Within WC, rhombohedral K4PbCTe (R3m, no. 160) is found to have a cell volume (hexagonal axes, Z = 3) of 863.2 Å³.

zinc-blende BeS was studied in PET-MAD-S 1.6 (machine-learned potential), where its volume of the conventional unit cell equals 115.5 Å³, its number of atoms in the cell equals 8 and its volume per atom equals 14.43 Å³.

Within r²SCAN, La2MgNi3As4 (P-4m2) is found to have a volume of the conventional unit cell (Z = 1) of 181.7 Å³.

cubic SiF4 (I-43m, no. 217) was studied in r2SCAN+D4, where its cell volume V equals 147.6 Å³, its number of formula units Z equals 2 and its volume per atom equals 14.76 Å³.

Within PBEsol, ScAl3C3 (P63/mmc) is found to have a unit cell volume of 161.2 Å³, a number of formula units Z of 2 and a volume per atom of 11.52 Å³.

hexagonal AcN (P6_3mc, no. 186) was studied in PBEsol, where its cell volume V equals 96.96 Å³ and its number of atoms in the cell equals 4.

Within r2SCAN+rVV10, monoclinic (H3O)(H2)Cl·2H2O (Cc, no. 9) is found to have a cell volume V of 507.0 Å³ and a number of formula units Z of 4.

Within PET-OMat-S (machine-learned potential), CaAl2Si2-type BaMg2As2 (P-3m1, no. 164) is found to have a cell volume V (5 atoms) of 138.3 Å³ and a volume per atom of 27.65 Å³.